Simulation summary

Task: estimate the r2SCAN result for Ag5S4Sb [Cmc2_1, orthorhombic].
Answer: energy above hull (E_hull) 8 meV/atom, cohesive energy (E_coh) 3.05 eV/atom, ρ_calc 6.17 g/cm^3 and formation enthalpy with spin-orbit coupling -0.178 eV/atom
In the lab, it shows a density of 6.25 g/cm³ (stephanite, orthorhombic).

Q: What does r2SCAN give for InMgRhZr [F-43m, cubic]?
A: The energy above hull (E_hull) is 66 meV/atom, the cohesive energy (E_coh) is 4.36 eV/atom and the ρ_calc is 7.70 g/cm^3.

Q: What does r²SCAN+U give for Cu3O7PbTe [Pnma, orthorhombic]?
A: The energy above hull (E_hull) is 4 meV/atom, the ρ_calc is 7.18 g/cm^3 and the formation enthalpy with spin-orbit coupling is -1.022 eV/atom.

Task: estimate the r²SCAN+rVV10 result for Br6KLi2Np [R3, rhombohedral].
Answer: energy above hull (E_hull) 61 meV/atom, cohesive energy (E_coh) 3.62 eV/atom, ρ_calc 4.36 g/cm^3 and formation enthalpy with spin-orbit coupling -1.800 eV/atom

Q: What does r2SCAN give for TlSeO4 [R-3]?
A: The energy above hull (E_hull) is 0.0 meV/atom, the cohesive energy (E_coh) is 3.44 eV/atom, the ρ_calc is 6.00 g/cm^3 and the formation enthalpy with spin-orbit coupling is -0.748 eV/atom.

Q: What does r²SCAN+rVV10 give for lanthanum(III) telluride [I-42d, tetragonal]?
A: The energy above hull (E_hull) is 10 meV/atom, the cohesive energy (E_coh) is 5.07 eV/atom, the ρ_calc is 6.50 g/cm^3 and the formation enthalpy with spin-orbit coupling is -1.868 eV/atom.
Experimentally, La2Te3 (I-43d) has a cohesive energy of 4.76 eV per atom (heats of formation) and a formation enthalpy of -187.5 kcal/mol, or -1.626 eV/atom (298 K). Experimentally, La2Te3 (Th3P4-defect structure, I-43d) has a density of 6.6 g/cm³.

Task: estimate the r²SCAN+U result for Ca2FeNpO6 [P-1, triclinic].
Answer: energy above hull (E_hull) 67 meV/atom, ρ_calc 5.96 g/cm^3 and formation enthalpy with spin-orbit coupling -3.007 eV/atom

Task: estimate the r²SCAN+rVV10 result for LaLi3Po3 [R-3, rhombohedral].
Answer: energy above hull (E_hull) 30 meV/atom, cohesive energy (E_coh) 3.50 eV/atom, ρ_calc 5.93 g/cm^3 and formation enthalpy with spin-orbit coupling -1.068 eV/atom